DFT (r2SCAN) gives tetragonal barium tin antimonide Ba4SnSb (I4mm) a hyperbolic bandwidth of 0.00 eV, a CIELAB chroma C*ab of 5, a lightness index L* of 65, an a* (+ red, − green) of 4, a CIELAB b* of -3 and a minimum principal-axis plasma energy ħω_p,min of 0.59 eV.
DFT (r2SCAN) gives orthorhombic hafnium diarsenide (Pnma) a hyperbolic bandwidth of 0.00 eV, a CIELAB chroma C*ab of 1, a lightness index L* of 76, an a* (+ red, − green) of -1, a CIELAB b* of 0.0 and a minimum principal-axis plasma energy ħω_p,min of 1.22 eV.
DFT (r2SCAN) gives monoclinic palladium boride Pd5B (C2/m) a hyperbolic bandwidth of 0.00 eV, a CIELAB chroma C*ab of 6, a lightness index L* of 82, an a* (+ red, − green) of -1, a CIELAB b* of 6 and a minimum principal-axis plasma energy ħω_p,min of 5.01 eV.
DFT (r2SCAN) gives monoclinic Pr-Y-Zn compound PrY3Zn2 (P2_1/m) a hyperbolic bandwidth of 0.00 eV, a CIELAB chroma C*ab of 5, a lightness index L* of 79, an a* (+ red, − green) of 1, a CIELAB b* of 5 and a minimum principal-axis plasma energy ħω_p,min of 1.24 eV.